Computed values

Within PBEsol, A-type yttria is found to have a unit-cell volume of 66.26 Å³ and a number of atoms in the cell of 5. Within r2SCAN, Tb₄N₂Se₃ (C2/m, No. 12) is found to have a unit-cell volume of 416.7 Å³ and a number of atoms in the cell of 18. AgTi (P-6m2) was studied in PBEsol, where its unit-cell volume equals 99.97 Å³ and its number of formula units Z equals 3. Sr₂Zr₃O₈ (C2/m, No. 12) was studied in rigid-ion Morse (force field), where its unit-cell volume equals 413.5 Å³ and its number of formula units Z equals 2. Within PBEsol, octalithium plumbate (Li₈PbO₆) (R-3, No. 148) is found to have a unit-cell volume (hexagonal axes, Z = 3) of 415.1 Å³ and a volume per atom of 9.223 Å³. Within r2SCAN, PtPdSn4 (P4/mmm) is found to have a unit-cell volume (Z = 1) of 136.7 Å³. Fe₂RhCl₆ (Pnnm, No. 58) was studied in r2SCAN+rVV10, where its unit-cell volume (Z = 2) equals 355.5 Å³. Ni₄Nb₂O₉ (Pnna, No. 52) was studied in r2SCAN+U, where its unit-cell volume (60 atoms) equals 635.4 Å³. Within GFN1-xTB (tight binding), 2H-NbS2 (P63/mmc) (remark: doubtful: it relaxed to a cell whose proportions differ from the given one's by over 8%) is found to have a unit-cell volume (Z = 2) of 97.63 Å³. ordered Hg₀.₅Zn₀.₅Se₀.₂₅S₀.₇₅ (C2, No. 5) was studied in Stillinger-Weber (force field), where its unit-cell volume (16 atoms) equals 370.7 Å³. Within SevenNet-0 (machine-learned potential), CdZn4O5 (R3m) is found to have a unit-cell volume (hexagonal axes) of 397.7 Å³ and a number of atoms in the cell of 30. Pt₃S₂Se₄ (P3m1, No. 156) was studied in rVV10, where its unit-cell volume (Z = 1) equals 187.5 Å³ and its volume per atom equals 20.83 Å³. Within PET-OMat-S (machine-learned potential), SnPbGe2Si8 (P1) is found to have a unit-cell volume (Z = 1) of 281.0 Å³ and a volume per atom of 23.41 Å³. BaAgP (P63/mmc) was studied in PBEsol, where its unit-cell volume (Z = 2) equals 150.2 Å³. Within PET-OMAD-S (machine-learned potential), alpha-tin (Fd-3m, No. 227) is found to have a unit-cell volume of 278.3 Å³, a number of atoms in the cell of 8 and a volume per atom of 34.79 Å³. AlCu (R-3m) was studied in EAM (force field) (remark: doubtful: it relaxed to a cell whose proportions differ from the given one's by over 8%), where its unit-cell volume (hexagonal axes, Z = 3) equals 86.50 Å³ and its volume per atom equals 14.42 Å³. Within r2SCAN, Nb₂AlB₂ (Cmmm, No. 65) is found to have a unit-cell volume of 120.9 Å³ and a number of formula units Z of 2. Within LDA, cobalt monoboride (CoB) (P-6m2, No. 187) is found to have a unit-cell volume (Z = 1) of 15.88 Å³. La₂SeF₂Cl₂ (R-3m, No. 166) was studied in PET-MAD-S 1.6+D3(BJ) (machine-learned potential), where its unit-cell volume (hexagonal axes, Z = 3) equals 466.4 Å³. Within LDA, PdIrGe (P4/nmm, No. 129) is found to have a unit-cell volume of 90.84 Å³, a number of atoms in the cell of 6 and a volume per atom of 15.14 Å³. Ca₃Ag₂Zn₂Sb₄ (P-3m1, No. 164) was studied in r2SCAN+rVV10, where its unit-cell volume equals 279.7 Å³ and its number of atoms in the cell equals 11. Na3BiO3 (R-3) was studied in PBE, where its unit-cell volume (hexagonal axes, 42 atoms) equals 858.5 Å³ and its volume per atom equals 20.44 Å³. Within revPBE, B1 zirconium monocarbide is found to have a unit-cell volume (8 atoms) of 105.6 Å³. Within r2SCAN, cubic Laves phase lanthanum dialuminide is found to have a unit-cell volume (24 atoms) of 535.4 Å³. Within LDA, MgZnBr4 (P-1) is found to have a unit-cell volume of 147.6 Å³, a number of atoms in the cell of 6 and a volume per atom of 24.60 Å³. Ni7Ga16CrS32 (C2/m) was studied in r2SCAN+rVV10, where its unit-cell volume equals 2183 Å³ and its number of formula units Z equals 2. ordered GeTe₀.₂₅Se₀.₇₅ (R3m, No. 160) was studied in r2SCAN (remark: doubtful: it relaxed to a cell whose proportions differ from the given one's by over 8%), where its unit-cell volume (hexagonal axes) equals 602.0 Å³ and its number of atoms in the cell equals 24. NiSn (P6/mmm) was studied in r2SCAN+rVV10, where its unit-cell volume (6 atoms) equals 101.1 Å³. Al₆O (R-3m, No. 166) was studied in PBEsol, where its unit-cell volume (hexagonal axes) equals 901.3 Å³ and its number of atoms in the cell equals 42. Within r2SCAN+rVV10, NbIO₆ (P2₁/c, No. 14) is found to have a unit-cell volume (Z = 2) of 197.3 Å³ and a volume per atom of 12.33 Å³. CaPt₂AlSn (P4/nmm, No. 129) was studied in PBEsol, where its unit-cell volume equals 199.2 Å³ and its number of formula units Z equals 2. Within PET-OMAD-S+D3(BJ) (machine-learned potential), C₁₀H₆O₆ (C2/c, No. 15) is found to have a unit-cell volume (88 atoms) of 860.9 Å³ and a volume per atom of 9.783 Å³.